Calculated properties

r2SCAN+rVV10 run on Fe (110)/TiH₂ (101) junction finished: work of separation = 3.37 J/m², shortest distance across = 1.76 Å, contact potential = 0.93 eV